Calculated properties

Formula	Functional	Valence-band offset (GeAsSe minus BaS3) [eV]	Conduction-band offset (GeAsSe minus BaS3) [eV]
orthorhombic GeAsSe(001) deposited on tetragonal BaS3(001)	r2SCAN+rVV10 with HSE06 band edges	0.614	0.440